Calculated properties

When MgAg$_2$Al in Fm$\bar{3}$m, #225 is calculated with r²SCAN, the elastic tensor component C$_{11}$ is 114 GPa, the elastic tensor component C$_{12}$ is 80.9 GPa and the elastic tensor component C$_{44}$ is 67.9 GPa.